Formula & Space group & System & Method & Result \\
\hline
In$_6$MoO$_{12}$ & No. 148 & F interstitial & r²SCAN, against HSE06's band edges & donor CTL below the CB minimum 1.77 eV; acceptor transition level relative to the valence band maximum 1.90 eV; deepest defect level measured from the nearest band edge 1.77 eV \\
Sr$_7$V$_4$Te$_{12}$O$_{41}$ & No. 2 & substitutional Ti impurity at the vanadium site & r²SCAN, against HSE06's band edges & donor CTL below the CB minimum 2.35 eV; acceptor transition level relative to the valence band maximum 1.64 eV; deepest defect level measured from the nearest band edge 1.64 eV \\
Cu$_3$In$_2$GaSe$_6$ & No. 5 & substitutional Pt impurity at the Cu site & r²SCAN, against HSE06's band edges & donor CTL below the CB minimum 0.52 eV; deepest defect level measured from the nearest band edge 0.43 eV; photon energy ħω_max at the maximum of the defect emission band 0.29 eV; classical carrier capture barrier ΔE$_b$ 0.09 eV \\
GaAl3N4 & Pm & Fe on Al's site & r²SCAN, against HSE06's band edges & donor CTL below the CB minimum 4.09 eV; acceptor transition level relative to the valence band maximum 3.57 eV; deepest defect level measured from the nearest band edge 1.36 eV; photon energy ħω_max at the maximum of the defect emission band 2.99 eV; classical carrier capture barrier ΔE$_b$ 3.89 eV \\